DFT results

According to phonons at Γ and the response to a field (r²SCAN), rhombohedral Li3Zr3TiNi4In3Pb (#160) (temperature: 300, bands: hse06, carriers: electrons, doping: 19) has a static permittivity, as AMSET was given it of 33.5 and a polar phonon's effective energy of 27 meV.
At the phonons at Γ and the response to a field (r²SCAN+rVV10) level, orthorhombic CdAsP (#33) (temperature: 300, bands: hse06, carriers: holes, doping: 19) shows a static permittivity, as AMSET was given it of 11.6 and a polar phonon's effective energy of 18 meV.
According to phonons at Γ and the response to a field (r²SCAN), triclinic AgCuZn2Au2Si2Te8 (#1) has a static permittivity, as AMSET was given it of 13.5 and a polar phonon's effective energy of 12 meV.
According to phonons at Γ and the response to a field (r²SCAN+rVV10), rock-salt SrTe has a static permittivity, as AMSET was given it of 10.2 and a polar phonon's effective energy of 21 meV.
At the phonons at Γ and the response to a field (r²SCAN) level, orthorhombic BaGe2O5 (#64) shows a static permittivity, as AMSET was given it of 13.5 and a polar phonon's effective energy of 52 meV.
According to phonons at Γ and the response to a field (r²SCAN+rVV10), monoclinic Na5InS4 (#11) has a static permittivity, as AMSET was given it of 8.7 and a polar phonon's effective energy of 30 meV.
At the phonons at Γ and the response to a field (r²SCAN+rVV10) level, orthorhombic BaLaCuTe3 (#62) shows a static permittivity, as AMSET was given it of 14.5 and a polar phonon's effective energy of 17 meV.
At the phonons at Γ and the response to a field (r²SCAN+rVV10) level, monoclinic Cd4Sb3As (#4) (temperature: 600, bands: hse06, carriers: holes, doping: 19) shows a static permittivity, as AMSET was given it of 29.7 and a polar phonon's effective energy of 10 meV.